Simulation summary

1. Pb2InTaO6 (C2/m): r2SCAN me* (⊥ bc) 0.23 mₑ, effective electron mass in the b direction 0.38 mₑ, effective electron mass in the c direction 0.52 mₑ
2. Li3Np2TiS6 (C2/m): r2SCAN electron m* at 2° relative to the a axis 0.26 mₑ, effective electron mass in the b direction 1.3 mₑ, electron mass 2° off the ab-plane normal 3.6 mₑ